orthorhombic LiRb₂Sb (Cmcm, #63)
functional: r2SCAN meta-GGA
unit cell volume (Z = 4): 633.6 Å³

TaMn2 (P63/mmc)
functional: HSE06+D3
unit cell volume (12 atoms): 182.6 Å³
volume per atom: 15.22 Å³

InAuS3 (C2/c)
functional: r2SCAN meta-GGA
unit cell volume (20 atoms): 444.6 Å³
volume per atom: 22.23 Å³

rhombohedral Cd₂RbBO₃BrCl (R3, #146)
functional: DFT (PBEsol)
unit cell volume (hexagonal axes, 27 atoms): 697.9 Å³

rhombohedral Zr₈NiAs₄Te₈ (R3m, #160)
functional: r2SCAN meta-GGA
unit cell volume (hexagonal axes, 63 atoms): 1675 Å³

Ag4As2O5 (Pnna)
functional: r2SCAN meta-GGA
unit cell volume (44 atoms): 689.9 Å³
volume per atom: 15.68 Å³

monoclinic CI₃F₃Ge (C2/m, #12)
functional: SevenNet-l3i5+D3(BJ) (machine-learned potential)
unit cell volume (Z = 4): 907.1 Å³

cubic zinc oxide (Pm-3m, #221)
functional: DFT (PBEsol)
unit cell volume (Z = 1): 18.50 Å³

rhombohedral BiY₃O₆ (R-3, #148)
functional: r²SCAN+rVV10
unit cell volume (hexagonal axes, 60 atoms): 925.2 Å³

orthorhombic scandium oxychloride (Pmmn, #59)
functional: r²SCAN+D3(BJ)
unit cell volume: 110.4 Å³
number of atoms in the cell: 6
volume per atom: 18.40 Å³

CeCl3F (C2/m)
functional: r²SCAN+rVV10
unit cell volume: 459.4 Å³
number of atoms in the cell: 20
volume per atom: 22.97 Å³

orthorhombic CsHO (Cmc2₁, #36)
functional: r2SCAN meta-GGA
unit cell volume: 222.6 Å³
number of atoms in the cell: 12